DFT results

| Crystal | Space group | Functional | Volume of the conventional unit cell (hexagonal axes) [Å³] | Number of formula units Z |
|---|---|---|---|---|
| Sr<sub>2</sub>NF | R-3m | PBE+D3(BJ) | 227.0 | 3 |